Simulation summary

formula & symmetry & method & remark & total spin moment per formula unit [μB] \\
\hline
Ga$_{2}$Co$_{3}$Sr & No. 191 & LDA & doubtful & 1.30 \\
rutile VO2 & P42/mnm & PBEsol & - & 0.99 \\
Li$_{2}$CN$_{2}$ & No. 58 & r²SCAN+rVV10 & - & 0.00 \\
ScMnLa$_{2}$S$_{6}$ & No. 14 & r²SCAN & - & 0.00 \\
Ni$_{7}$FeB$_{4}$ & No. 35 & AM05 & another spin order may be lower & 1.79 \\
W$_{2}$Ti$_{2}$N$_{3}$ & No. 139 & r²SCAN & - & 0.00 \\
Ho$_{2}$SCl$_{2}$ & No. 166 & vdW-DF3-opt2 & 4f moments left out & 0.00 \\
PbLu$_{2}$C & No. 194 & r²SCAN & - & 0.00 \\
Ni$_{3}$PdFe$_{2}$Re$_{4}$ & No. 99 & PBEsol & another spin order may be lower & 4.12 \\
Ga$_{3}$AuCa & No. 107 & r²SCAN & - & 0.00 \\
CrVScH$_{7}$ & No. 63 & r²SCAN & - & 0.00 \\
AlCa$_{4}$AsS$_{4}$ & No. 156 & r²SCAN & - & 0.00 \\